Simulation summary

BaRuP (barium ruthenium phosphide) in P4/nmm, (101) face, 11.2 Å film
functional: PBEsol+DMFT
electronic heat capacity coefficient: 8.997 mJ/(mol K²)

Zr₂Ti₂CoIrSi₄ in C222
functional: PBEsol+DMFT
electronic heat capacity coefficient: 26.37 mJ/(mol K²)

2H-VTe₂, on the lattice of MoTe2
functional: PBEsol+DMFT
electronic heat capacity coefficient: 19.908 mJ/(mol K²)

TiMo₂VSi₄ (titanium molybdenum vanadium silicide) in Pmm2
functional: PBEsol+DMFT
electronic heat capacity coefficient: 14.240 mJ/(mol K²)

CaPdBi intermetallic in Pnma, (100) face, 3.7 Å film
functional: PBEsol+DMFT
electronic heat capacity coefficient: 3.534 mJ/(mol K²)

Ba₂Co₃P₃ (barium cobalt phosphide) in Immm, on the lattice of Ba2Pd3P3
functional: PBEsol+DMFT
electronic heat capacity coefficient: 80.32 mJ/(mol K²)

Co4Zn in I4/m, (110) surface, 11.8 Å film
functional: PBEsol+DMFT
electronic heat capacity coefficient: 117.85 mJ/(mol K²)

V₂TaSn intermetallic in Cmcm
functional: PBEsol+DMFT
electronic heat capacity coefficient: 11.300 mJ/(mol K²)

ZrTaRh2 in P4/mmm
functional: PBEsol+DMFT
electronic heat capacity coefficient: 8.140 mJ/(mol K²)

B2 TiRu in Pm3̄m, -1.5% uniaxial strain along [111]
functional: PBEsol+DMFT
electronic heat capacity coefficient: 1.316 mJ/(mol K²)

Zr₂FeIr intermetallic in P4/mmm
functional: PBEsol+DMFT
electronic heat capacity coefficient: 23.952 mJ/(mol K²)

TiWCSi in R3m, +1.2% biaxial strain in the (0001) plane
functional: PBEsol+DMFT
electronic heat capacity coefficient: 7.396 mJ/(mol K²)